| Formula | Space group | System | Method | Volume [Å³ per atom] |
|---|---|---|---|---|
| BiCoRuO$_{6}$ (bismuth cobalt ruthenium oxide) | P312 | - | r²SCAN+U | 11.6 |
| Ni5InTe | P4/mmm | - | vdW-DF-C09 | 14.0 |
| intermetallic TiPd$_{2}$ | I4/mmm | -2% [001] uniaxial strain | SOGGA11 | 15.6 |
| HfCu2Si2 | I4/mmm | - | r²SCAN | 14.0 |